formula	space group	system	functional	result
CaMgIn2	P4/mmm	-	r2SCAN	field gradient Vzz (Ca) -0.90 ×10²¹ V/m²; field gradient's asymmetry (Ca) 0.00; quadrupole coupling size (Ca) 0.889 MHz; highest NQR line (Ca) 0.191 MHz; field gradient Vzz (Mg) -0.15 ×10²¹ V/m²; field gradient's asymmetry (Mg) 0.00
Cu3PtNi2	P3m1	-	r2SCAN	lowest optical phonon at the zone centre (negative if imaginary) 49.22 cm⁻¹
TiCoPdGa	I-4m2	Zn substituting for Ga, 1 in 8	HSE06	density of states within about 0.4 eV of the Fermi level 0.225 states/eV per atom
Ni9CuGa2	P4/mmm	-	r2SCAN	nearest neighbours (Ni–Cu) 2.47 Å; nearest neighbours (Ni–Ni) 2.47 Å; nearest neighbours (Ni–Ga) 2.50 Å
RbNbBr6	F-43m	-	r²SCAN+rVV10	formation energy -1.3 eV per atom
K4UO2(PO4)2	P42/nmc	-	r2SCAN	static dielectric constant 8
Zr5Ga	P4/mmm	-	r2SCAN	interband ε2 (0.5 eV) 80; interband ε2 (0.75 eV) 55; interband ε2 (1 eV) 39; interband ε2 (1.25 eV) 32; interband ε2 (1.5 eV) 27; interband ε2 (2 eV) 20
Cs3K2TcO6	C2/m	-	r2SCAN	field gradient Vzz (K) 4.02 ×10²¹ V/m²; field gradient's asymmetry (K) 0.13; quadrupole coupling size (K) 5.86 MHz; highest NQR line (K) 2.94 MHz; field gradient Vzz (Tc) 2.24 ×10²¹ V/m²; field gradient's asymmetry (Tc) 0.32
TbPdSn	Pnma	-	r2SCAN	nearest neighbours (Pd–Sn) 2.68 Å; nearest neighbours (Tb–Pd) 3.10 Å
BaSrCu2O4	Amm2	at 600 K	r2SCAN	frequency below which heat is carried (50%) 59 cm-1; frequency below which heat is carried (90%) 287 cm-1
CsGdHgTe3	Cmcm	-	r²SCAN+rVV10	largest spin moment within a sphere 7.02 μB; best other order less best altermagnet -0.9 meV per magnetic atom
Ba2SrPd	Immm	-	r²SCAN+rVV10	mean Bader basin volume (Ba) 45.7 Å³; mean Bader basin volume (Sr) 49.5 Å³; mean Bader basin volume (Pd) 48.9 Å³